ZnMoO₄ (space group C2/c, No. 15) | HISS | cell volume: 274.3 Å³ | number of atoms in the cell: 24 | volume per atom: 11.43 Å³
Ta3Nb4TiC4 (space group P3m1) | MACE-MPA-0 (machine-learned potential) | cell volume (Z = 1): 166.5 Å³
CrB-type ScSi (space group Cmcm) | HSE06+D3 | cell volume: 137.0 Å³ | number of atoms in the cell: 8
spinel MgIn2O4 (space group Fd-3m) | PBEsol+D3(BJ) | cell volume (Z = 8): 705.1 Å³